Computed values

- Ca2Fe7O11 (C2/m): r2SCANh volume of the conventional unit cell 417.6 Å³, number of formula units Z 2
- Hg<sub>2</sub>SiTe<sub>4</sub> (I-42m): mBEEF volume of the conventional unit cell (14 atoms) 489.0 Å³, volume per atom 34.93 Å³
- In<sub>4</sub>AlN<sub>5</sub> (R3m): MACE-MPA-0 (machine-learned potential) volume of the conventional unit cell (hexagonal axes) 449.4 Å³, number of atoms in the cell 30
- LaAuIn (P-62m): r²SCAN volume of the conventional unit cell (9 atoms) 228.9 Å³
- Cs2Sb2OF10 (P2/c): r²SCAN volume of the conventional unit cell (Z = 2) 537.9 Å³, volume per atom 17.93 Å³
- KBiSSe (R3m): PBEsol volume of the conventional unit cell (hexagonal axes, Z = 3) 337.5 Å³, volume per atom 28.13 Å³
- VCl3 (R-3): PET-OMATPES (a learned potential that was trained on r2SCAN), at its own relaxed structure and not DFT's (remark: in space group P-1) volume of the conventional unit cell (hexagonal axes) 592.3 Å³, number of formula units Z 6
- Au<sub>3</sub>In<sub>3</sub>BiSb<sub>2</sub> (P3m1): PBEsol volume of the conventional unit cell (9 atoms) 225.0 Å³
- RbKGe2Cl6 (Pc): r2SCAN+rVV10 volume of the conventional unit cell (20 atoms) 584.2 Å³, volume per atom 29.21 Å³
- HfSnN<sub>2</sub>F<sub>2</sub> (P-4m2): PBEsol volume of the conventional unit cell (Z = 1) 70.49 Å³
- Pd<sub>4</sub>Co<sub>5</sub> (I4/mmm): PET-OMat-S (machine-learned potential) volume of the conventional unit cell 234.1 Å³, number of formula units Z 2
- Co<sub>2</sub>SiSe<sub>4</sub> (Pban): r2SCAN+rVV10 volume of the conventional unit cell 336.6 Å³, number of formula units Z 2
- Y4Cu4Se3STe4 (Pm): HSE06 volume of the conventional unit cell 437.0 Å³, number of atoms in the cell 16
- Na<sub>2</sub>Si<sub>2</sub>S<sub>5</sub> (Cmcm): r²SCAN volume of the conventional unit cell (72 atoms) 1689 Å³
- RuPtRhAl<sub>3</sub> (Amm2): HISS+SOC volume of the conventional unit cell 167.1 Å³, number of atoms in the cell 12
- Hf2CS MAX phase (P63/mmc): SOGGA volume of the conventional unit cell (8 atoms) 114.6 Å³
- alpha-Cs<sub>3</sub>Sb<sub>2</sub>Cl<sub>9</sub> (P321): HSE06 volume of the conventional unit cell 496.0 Å³, number of formula units Z 1
- Nb<sub>2</sub>PdC (R-3m): PBEsol volume of the conventional unit cell (hexagonal axes, 12 atoms) 168.6 Å³, volume per atom 14.05 Å³
- PbZnTe2 (I4/mcm): PBEsol volume of the conventional unit cell (16 atoms) 428.2 Å³
- FrPtCl<sub>5</sub>F (Cm): PET-MAD-S 1.6 (machine-learned potential) (remark: doubtful) volume of the conventional unit cell (16 atoms) 433.8 Å³
- Al<sub>2</sub>PSb (Ama2): r²SCAN volume of the conventional unit cell 789.1 Å³, number of formula units Z 8
- zinc-blende CuCl: PET-OMAD-S (machine-learned potential) volume of the conventional unit cell 147.8 Å³, number of formula units Z 4, volume per atom 18.48 Å³
- MoSi2-type FeAl<sub>2</sub>: r²SCAN volume of the conventional unit cell (Z = 2) 75.90 Å³, volume per atom 12.65 Å³
- Y<sub>6</sub>PSe<sub>3</sub>S<sub>2</sub> (C2/m): r²SCAN volume of the conventional unit cell (24 atoms) 548.9 Å³
- SrIn<sub>2</sub>I<sub>4</sub> (C2/m): r2SCAN+D4 volume of the conventional unit cell (14 atoms) 600.6 Å³, volume per atom 42.90 Å³
- BaSrTi<sub>2</sub>O<sub>6</sub> (Fm-3m): SevenNet-0 (machine-learned potential) volume of the conventional unit cell 508.5 Å³, number of atoms in the cell 40
- InGaN<sub>2</sub> (P3m1): GFN1-xTB (tight binding) volume of the conventional unit cell 59.91 Å³, number of formula units Z 1, volume per atom 14.98 Å³
- Ni<sub>3</sub>Al<sub>2</sub>ZnGa (C2/m): PBEsol volume of the conventional unit cell 182.2 Å³, number of atoms in the cell 14
- AlInO<sub>3</sub> (R3c): PET-OMat-S (machine-learned potential) volume of the conventional unit cell (hexagonal axes, 30 atoms) 316.3 Å³
- hexagonal Ta<sub>2</sub>N (P-31m): r²SCAN volume of the conventional unit cell 119.5 Å³, number of atoms in the cell 9
- La2H2Te2SeS (Pm): MS1 volume of the conventional unit cell 221.1 Å³, number of atoms in the cell 8, volume per atom 27.64 Å³
- rock-salt NbC (Fm-3m): PBE volume of the conventional unit cell (8 atoms) 90.97 Å³